compound & symmetry & system & theory & result \\
\hline
Pd$_{6}$Ag$_{3}$Sb & P2$_{1}$/m & - & DFT-r2SCAN & mean atomic volume 16.3 A^3/atom \\
Mg2Rh3Ir3B4 & Pm & - & DFT-r2SCAN & nearest-neighbour Ir–B distance 2.14 Å; nearest-neighbour Rh–B distance 2.15 Å; nearest-neighbour Mg–Ir distance 2.80 Å; nearest-neighbour Mg–Rh distance 2.81 Å \\
Zr$_{2}$Ni & I4/mcm & gap: HSE06 & PBEsol, with independent particles & thickness for OD 3 at 193 nm 50 nm; film RI at 193 nm 1.11; extinction coefficient κ of the film at a wavelength of 193 nm 2.23 \\
BaBi2O4 & R-3m & - & PBEsol+D3(BJ) & average electron effective mass 2.07 mₑ \\